First-principles data

1. monoclinic LaGdUO6 [C2/m, No. 12]: HSE theoretical least direct gap 3.22 eV
2. BeGeBr4 [Cmcm]: HSE theoretical least direct gap 4.03 eV, theoretical band gap with spin-orbit coupling 3.95 eV
3. trigonal NaYZnCl6 [P-31c, No. 163]: HSE theoretical least direct gap 5.95 eV, theoretical band gap with spin-orbit coupling 5.93 eV
4. monoclinic CaY2Te4 [P2/m, No. 10]: HSE theoretical least direct gap 1.29 eV